Calculated properties

Task: estimate the r²SCAN result for Pt7Ga3 (C2/m).
Answer: elastic shear modulus 57.9 GPa, Young's modulus of elasticity 160 GPa, Poisson's ratio σ 0.38, density 17.5 g/cm^3, K 220 GPa and Ranganathan–Ostoja-Starzewski anisotropy index 0.19

Q: What does r²SCAN give for Sc6Al2N (Fm-3m)?
A: The elastic shear modulus is 54.4 GPa, the Young's modulus of elasticity is 134 GPa, the Poisson's ratio σ is 0.23, the density is 3.22 g/cm^3, the K is 82.9 GPa and the Ranganathan–Ostoja-Starzewski anisotropy index is 0.60.